{"formula": "MgGe2F6", "sg": "P21/c", "xc": "a learned potential, quasi-harmonic to first order, at constant pressure, on a structure that the potential relaxed and DFT didn't", "heat capacity at constant pressure at 300 K by a learned potential [J/(mol K)]": 191.7}
{"formula": "Zr5Ir3H", "sg": "#193", "xc": "a learned potential, quasi-harmonic to first order, at constant pressure, on a structure that the potential relaxed and DFT didn't", "heat capacity at constant pressure at 300 K by a learned potential [J/(mol K)]": 207.0}
{"formula": "Rh2Te3", "sg": "#167", "xc": "PET-OMAD, quasi-harmonic to first order, at constant pressure (on a structure that the potential relaxed and DFT didn't)", "heat capacity at constant pressure at 300 K by a learned potential [J/(mol K)]": 120.5}
{"formula": "PrPdCd2Zn2", "sg": "#38", "xc": "a learned potential, quasi-harmonic to first order, at constant pressure, on a structure that the potential relaxed and DFT didn't", "heat capacity at constant pressure at 300 K by a learned potential [J/(mol K)]": 150.0}
{"formula": "V3BN", "sg": "#63", "xc": "a learned potential, quasi-harmonic to first order, at constant pressure, on a structure that the potential relaxed and DFT didn't", "heat capacity at constant pressure at 300 K by a learned potential [J/(mol K)]": 91.5}
{"formula": "CaCuZn", "sg": "P-62m", "xc": "PET-OMAD, quasi-harmonic to first order, at constant pressure, on a structure that the potential relaxed and DFT didn't", "heat capacity at constant pressure at 300 K by a learned potential [J/(mol K)]": 73.5}
{"formula": "ZrPtGe", "sg": "#216", "xc": "PET-OMAD, quasi-harmonic to first order, at constant pressure (on a structure that the potential relaxed and DFT didn't)", "heat capacity at constant pressure at 300 K by a learned potential [J/(mol K)]": 71.4}
{"formula": "LiMoF4", "sg": "#65", "xc": "a learned potential, quasi-harmonic to first order, at constant pressure, on a structure that the potential relaxed and DFT didn't", "heat capacity at constant pressure at 300 K by a learned potential [J/(mol K)]": 126.0}